Simulation summary

1. SrZn5 (Pnma, orthorhombic): r2SCAN permittivity at 633 nm (ε1) -2.1, permittivity at 633 nm (ε2) 29
2. Rb2HgF5 (C2/c, monoclinic): r2SCAN bulk modulus 30 GPa
3. Ni8Ge2Si (C2/m, monoclinic): r2SCAN states at the Fermi level per eV per atom of its element (Ni 3d) 0.70, states at the Fermi level per eV per atom of its element (Ge 4s) 0.086, states at the Fermi level per eV per atom of its element (Ge 4p) 0.29, states at the Fermi level per eV per atom of its element (Si 3p) 0.28
4. Ti2RhPt (C2/m, monoclinic): r2SCAN states at the Fermi level per eV per atom of its element (Ti 3d) 1.06, states at the Fermi level per eV per atom of its element (Rh 4d) 0.32, states at the Fermi level per eV per atom of its element (Pt 5d) 0.19
5. GeSbF5 (P1, triclinic): rev-vdW-DF2 energy of formation -2.30 eV/atom
6. NiFe2(PO4)2 (P21): r2SCAN+U bulk modulus 102 GPa
7. C16H22N10O10 (P-1, triclinic): r2SCAN+rVV10 nearest neighbours (C–H) 1.08 Å, nearest neighbours (O–N) 1.22 Å, nearest neighbours (N–N) 1.35 Å, nearest neighbours (C–N) 1.36 Å
8. Ba2MgGa3Sn4 (P-4m2, tetragonal): r2SCAN bulk modulus 44 GPa
9. CoNi2Pt (I-4m2, tetragonal): r2SCAN field gradient Vzz (Co) -2.92 ×10²¹ V/m², field gradient's asymmetry (Co) 0.00, quadrupole coupling size (Co) 29.7 MHz, highest NQR line (Co) 6.36 MHz
10. Sc2N4Te (Fd-3m): r2SCAN net moment 0.00 μB/atom
11. Mg30NiTiO32 (P4/mmm): r2SCAN+U energy above hull 49 meV/atom, density 3.73 g/cm³
12. La3CoAg2 (Cmmm, orthorhombic), neutral cobalt monovacancy (V_Co), Co-rich: r2SCAN (remark: Another defect let the crystal relax to a form that is 34 meV per atom lower, so the crystal is unstable at 0 K, and these numbers are for the undistorted form) unrelaxed formation energy -0.22 eV, change of net moment 0.0 μB
13. RbMgRuCl6 (P312, trigonal): r2SCAN+rVV10 shifted to the HSE06 gap computed onset above band gap 0.02 eV, onset of direct absorption at 10 per μm 4.20 eV, direct absorption at 589 nm 0.00 per μm, efficiency of an ideal solar cell 0.5 μm thick by direct absorption 8.9 %
14. BaRh2SnSb (P4/nmm): r2SCAN resistivity times mean free path along worst axis 40.6 ×10⁻¹⁶ Ω m²
15. VMo2CrO6 (R3, rhombohedral): r2SCAN (remark: doubtful: the cells may be in different spin or electronic states, so their differences needn't come from the stated change) lowest optical phonon at the zone centre (negative if imaginary) 160.1 cm⁻¹
16. La2MnPt4Si3 (P-4m2): r2SCAN elastic constant (C11) 222 GPa, elastic constant (C12) 82.7 GPa, elastic constant (C13) 119 GPa, elastic constant (C33) 204 GPa, elastic constant (C44) 62.2 GPa, elastic constant (C66) 21.4 GPa